* rock-salt TiC (Fm-3m): MACE-MPA-0 (machine-learned potential) unit cell volume 81.32 Å³, number of atoms in the cell 8
* hexagonal Mo2GaC (molybdenum gallium carbide) (P-6m2): PBEsol unit-cell volume (Z = 1) 51.21 Å³
* trigonal BAl2P2As (P3m1): SevenNet-0 (machine-learned potential) conventional cell volume (12 atoms) 223.9 Å³
* orthorhombic InB3AsSb3 (Pmm2): r²SCAN volume of the conventional unit cell 174.9 Å³, number of formula units Z 1, volume per atom 21.86 Å³
* NaTl (Fd-3m): r²SCAN volume of the conventional unit cell (16 atoms) 420.0 Å³, volume per atom 26.25 Å³
* ThCu2Sn2 (P21/m): r²SCAN unit cell volume 207.6 Å³, number of atoms in the cell 10
* monoclinic NiPt2Ti2ZrGe3 (Cm): PBEsol volume of the conventional unit cell 307.4 Å³, number of atoms in the cell 18
* Ti4C3Bi (R-3m): PBEsol unit cell volume (hexagonal axes, Z = 3) 306.0 Å³
* monoclinic NiPS3 (C2/m): rev-vdW-DF2 conventional cell volume (20 atoms) 362.3 Å³
* tetragonal Ca2LiNTe (P4/mmm): PET-OMAD-S (machine-learned potential) volume of the unit cell 98.12 Å³, number of formula units Z 1
* monoclinic Zr4N3 (zirconium nitride) (C2/m): PET-MAD-S 1.6 (machine-learned potential) cell volume V (Z = 2) 196.3 Å³
* Li6Zn2Si (P-3m1): PBE conventional cell volume 134.4 Å³, number of formula units Z 1
* tetragonal WGe2 (tungsten germanide) (I4/mmm): SOGGA11 unit cell volume (Z = 2) 94.02 Å³
* Sr4GeI4 (C2/m): r²SCAN+rVV10 unit cell volume (Z = 2) 722.5 Å³
* tetragonal ordered In0.8Al0.2Bi (I-4): r²SCAN unit cell volume (20 atoms) 743.5 Å³
* Ba8Mg2InSn (I4/mmm): PET-MAD-S 1.6 (machine-learned potential) unit cell volume (Z = 2) 1164 Å³
* hexagonal TeP2 (P63/mmc): PET-OMAD-S (machine-learned potential) (remark: doubtful: it relaxed to a cell whose proportions differ from the given one's by over 8%) cell volume V 140.7 Å³, number of formula units Z 2
* orthorhombic La4PTe3 (Cmmm): PET-OMat-S (machine-learned potential) conventional cell volume (16 atoms) 520.1 Å³, volume per atom 32.51 Å³
* kesterite SnZnCu2S4: vdW-DF-cx unit cell volume 314.9 Å³, number of atoms in the cell 16
* cubic Hf3InN4 (hafnium indium nitride) (Pm-3m): PBEsol cell volume V 94.59 Å³, number of formula units Z 1
* rhombohedral Cr2CCl2 (R-3m): r²SCAN unit cell volume (hexagonal axes) 230.4 Å³, number of formula units Z 3, volume per atom 15.36 Å³
* tetragonal CsNdIr4Si4 (cesium neodymium iridium silicide) (P4/mmm): r²SCAN cell volume V (Z = 1) 207.9 Å³
* trigonal Li2ZrN2 (lithium zirconium nitride) (P-3m1): r²SCAN conventional cell volume (5 atoms) 50.60 Å³
* zinc-blende HgS: PET-MAD-S 1.6 (machine-learned potential) volume of the conventional unit cell 209.2 Å³, number of formula units Z 4
* orthorhombic ordered Sn0.5Ge0.5O2 (Cmmm): LAK unit-cell volume 130.6 Å³, number of atoms in the cell 12
* tetragonal B2NP (P-4m2): LDA conventional cell volume 33.75 Å³, number of atoms in the cell 4
* rhombohedral BaCaF2 (barium calcium fluoride) (R-3m): r²SCAN cell volume (hexagonal axes) 315.8 Å³, number of formula units Z 3
* monoclinic SiC (Cm): PET-OMAD-S (machine-learned potential) conventional cell volume 125.7 Å³, number of atoms in the cell 12
* Hf2Nb2WC5 (R3m): MACE-MPA-0 (machine-learned potential) cell volume (hexagonal axes, Z = 6) 694.7 Å³, volume per atom 11.58 Å³
* CeCo2Ni2Si (Cmmm): r²SCAN unit cell volume (12 atoms) 160.1 Å³, volume per atom 13.34 Å³
* orthorhombic C8H7I2NS2 (Pna21): r²SCAN+rVV10 unit cell volume 1162 Å³, number of atoms in the cell 80
* cubic Rb2CdF6 (rubidium cadmium fluoride) (Fm-3m): PET-MAD-S 1.6 (machine-learned potential) conventional cell volume (36 atoms) 645.1 Å³